{"compound": "O4 Ra1 U1", "space_group": "R-3m", "method": "r²SCAN+rVV10", "computed band gap [eV]": 2.09}
{"compound": "Cu1 Nb1 Te4 Tl2", "space_group": "C2", "method": "HSE06", "computed band gap [eV]": 0.96}
{"compound": "Cs2CrCl6", "space_group": "Fm-3m", "method": "r²SCAN+rVV10", "computed band gap [eV]": 0.28}
{"compound": "AcCl3 (actinium chloride)", "space_group": "P63/m", "method": "HSE06", "computed band gap [eV]": 6.36}